C6H5Br3Se (C2/c) was studied in r2SCAN+rVV10 shifted to the HSE06 gap, where its real part of the refractive index for E ∥ b at 589 nm equals 2.10, its refractive index at 589 nm nearly normal to the bc plane equals 3.07 and its n(589 nm) at 3° from c equals 3.29.